{"formula": "Zr3Cr2Mn7", "sg": "R-3m", "xc": "r2SCAN", "mean-field transition temperature TMF [K]": 1730, "asymptotic Curie temperature [K]": -2480, "spin-wave bandwidth [meV]": 451}